Calculations on WP (I41md, No. 109) with PBEsol yield a volume of the conventional unit cell (8 atoms) of 114.2 Å³.
Calculations on Sc3HfAl4 (Pmma) with r2SCAN yield a volume of the unit cell of 305.0 Å³ and a number of formula units Z of 2.